Simulation summary

GW (G0W0 from r2SCAN) run on InRuO4 [P21/c, no. 14] finished: quasiparticle weight at valence top = 0.68, quasiparticle weight at conduction bottom = 0.70
GW (G0W0 from r2SCAN) run on half-Heusler LuNiSb [F-43m, no. 216] finished: quasiparticle weight at valence top = 0.77, quasiparticle weight at conduction bottom = 0.72